With r2SCAN, we obtain for HgBe3S2Se2 (space group Pmm2) a volume of the conventional unit cell of 146.4 Å³ and a number of formula units Z of 1.

Calculations on trigonal Ti₂PtS₄Se₂ (space group P-3m1, #164) with LDA yield a volume of the conventional unit cell of 164.4 Å³ and a number of atoms in the cell of 9.

Calculations on Rb2CaBr4 (space group C2/m) with LDA yield a volume of the conventional unit cell of 451.4 Å³ and a number of formula units Z of 2.

Calculations on Sc5Pd4Si6 (space group Immm) with r2SCAN yield a volume of the conventional unit cell of 498.0 Å³ and a number of formula units Z of 2.